DFT results

When monoclinic Na7Cu4P4 (sodium copper phosphide) [Pm] is calculated with DFT (r2SCAN), the total magnetic moment per formula unit is 0.00 μB.